Simulation summary

* trigonal CaZrTeO6 [P-31c]: r²SCAN density-of-states mass of conduction electrons 1.3 mₑ, Nc at room temperature 3.9e+19 per cm³, ΔE to next CB 0.00 eV, effective hole mass 6.6 mₑ, effective hole mass for density of states calculations 16 mₑ, effective DOS Nv (T = 300 K) 1.6e+21 per cm³
* Fe2Ir [C2/m], (110) surface, 5.3 Å film: HSE06 magnetic moment 2.53 μB/atom
* NiNbO4 [I41md]: r2SCAN+U average Bader charge of Ni 1.52 e, average Bader charge of Nb 2.90 e, average Bader charge of O -1.10 e
* double perovskite Sr2ZnWO6 [P21/c], W on the Zn site: r2SCAN with HSE06 band edges (remark: further charges may be stable; The perfect crystal gains by a distortion that a defect or a carrier set off in another calculation, so it is probably unstable at 0 K, and these numbers are for the undistorted form) unpaired electron number in the q = +4 state 0.00, unpaired electron number in the q = +1 state 3, unpaired electron number in the q = 0 state 2, unpaired electron number in the q = -1 state 1, unpaired electron number in the q = -2 state 0.00
* Ni5Ge [Cmme]: r²SCAN ρλ along the worst axis 24.3 ×10⁻¹⁶ Ω m²
* LaRu2 [P63/mmc]: r²SCAN average Bader charge of La 1.28 e, average Bader charge of Ru -0.64 e
* interface of Al0.625Ga0.375As with In0.1875Al0.8125As0.4375P0.5625, (001) orientation, at the in-plane lattice constant of GaAs: HSE06+SOC valence band offset Ev(Al0.625Ga0.375As) − Ev(In0.1875Al0.8125As0.4375P0.5625) 0.358 eV, theoretical energy gap of Al0.625Ga0.375As 1.955 eV, theoretical energy gap of In0.1875Al0.8125As0.4375P0.5625 2.006 eV
* Pa-3 PdAs2(100) on P4/nmm NdSF(001): r2SCAN+rVV10 (remark: this method failed a lab check: work of separation) work of separation W_sep 0.53 J m⁻²
* AuSbTe2 [R-3m]: HSE06 theoretical Eg (with SOC) 0.00 eV
* Cd3SiO5 [P4/nmm]: r2SCAN+SOC 900 K thermoelectric power (TEP) without doping -649 μV K⁻¹
* hexagonal Ti2AlN [P63/mmc], (0001) surface: r²SCAN surface energy 2.37 J m⁻²
* hexagonal BaLa4Si3O13 [P63]: r²SCAN ratio of bulk modulus to shear modulus 2.26, vl 5.98 km s⁻¹, S-wave velocity VS 3.16 km s⁻¹, average sound speed v_avg 3.53 km s⁻¹, characteristic Debye temperature Θ 431 K, minimum lattice thermal conductivity 1.2 W m⁻¹ K⁻¹
* kyawthuite (BiSbO4) [C2/c], at 300 K: r²SCAN phononic part of the thermal conductivity for heat flow along the crystallographic a axis 5.5 W m⁻¹ K⁻¹, lattice thermal conductivity κl in the b direction 3.8 W m⁻¹ K⁻¹, κL along c 6.0 W m⁻¹ K⁻¹
* Mg3Rh5P2 [P4/mbm]: r²SCAN Re(ε) at 633 nm -3.5, imaginary part of the relative permittivity at 633 nm 15
* trigonal Ga2AlP3 [P3m1], (0001) in-plane biaxial strain of +2%: r²SCAN unit-cell parameter a 3.937 Å, lattice parameter c 9.369 Å, D_calc 3.425 g cm⁻³, mean nearest-neighbor separation 2.367 Å, minimum first-shell coordination distance d_min of Al 2.367 Å, first-shell Al bond distance (max.) 2.393 Å
* triclinic ScAsS4 [P-1]: r2SCAN+rVV10 magnetic moment 0.00 μB/atom
* hexagonal Ti5Co [P63/mmc]: r²SCAN Ti 3d partial density of states at the Fermi level per eV per Ti atom 1.12, Co 3d partial density of states at the Fermi level per eV per Co atom 0.45
* tetragonal ZrTiBi [I4/mmm]: r²SCAN density of states at the Fermi energy including spin-orbit interaction 0.43 per eV per atom
* tetragonal NaLi3S2 [P-4m2]: PBEsol lowest optical-branch frequency at the BZ center (negative for an imaginary mode) 136.6 cm-1, average κL at room temperature 2.469 W m⁻¹ K⁻¹, 300 K lattice thermal conductivity (LTC) transverse to the c axis 2.802 W m⁻¹ K⁻¹, κL along the c axis at room temperature 1.804 W m⁻¹ K⁻¹, orientation-averaged phonon thermal conductivity at room temperature for isotopically pure material 2.490 W m⁻¹ K⁻¹
* rhombohedral Ni3S2(10-11) grown on cubic SiC2N4(100): r2SCAN+rVV10 (remark: this method failed a lab check: work of separation) work of separation W_sep 0.14 J m⁻²
* monoclinic Ag3Au3Sn2 [C2/m]: r²SCAN bare intraband plasma frequency ħω_p 6.62 eV, minimum unscreened plasma energy over polarizations 6.43 eV, lowest plasmon energy ħω_pl 9.88 eV, −ε1/ε2 at 633 nm 0.72, total solar absorptance of an opaque surface 26 %, visible transmittance T_vis at a film thickness of 10 nm 21 %
* Rh2Pt5 [C2/m]: LDA N(E) within ~0.2 eV of EF 1.880 states/eV per atom
* rhombohedral Ba2PdGa [R3m]: r2SCAN+rVV10 electron occupation of the 5p subshell per barium atom 6.0, centroid of the occupied Ba 5p PDOS (EF = 0) -14.18 eV, electron occupation of the 4d subshell per palladium atom 9.5, centroid of the occupied Pd 4d PDOS (EF = 0) -3.06 eV, electron occupation of the 4s subshell per gallium atom 1.6, centroid of the occupied Ga 4s PDOS (EF = 0) -6.00 eV
* Ga–O glass (40 at.% Ga and 60 at.% O), B on the Ga site: HSE06 (remark: this method failed its lab check; a learned potential made the glass; the carrier often lies away from the defect) standard deviation of the (+1/0) trap level above EV among sites 0.16 eV